formula	space group	functional	remark	result
HfReB4	Pbam	DFT-r2SCAN	-	unit-cell volume (24 atoms) 229.9 Å³
Fe3NiSb4	P2/m	DFT-PBEsol	doubtful	cell volume (8 atoms) 133.8 Å³
Cd2MgS3	Immm	r2SCAN+rVV10	-	volume of the conventional unit cell (12 atoms) 231.5 Å³; volume per atom 19.29 Å³
Pt2Cu	Cmcm	r2SCAN+SOC	-	cell volume V 169.7 Å³; number of formula units Z 4
Pt3ReSSe7	P3m1	GFN1-xTB (tight binding)	-	volume of the unit cell (12 atoms) 218.2 Å³
ordered Hf0.75Zr0.25O2	C222	DFT-r2SCAN	-	conventional cell volume (24 atoms) 335.0 Å³
MnP-type NiSi	Pnma	rev-vdW-DF2	-	volume of the conventional unit cell 96.84 Å³; number of atoms in the cell 8
SnTiScN	P63mc	DFT-PBEsol	-	unit cell volume 121.4 Å³; number of formula units Z 2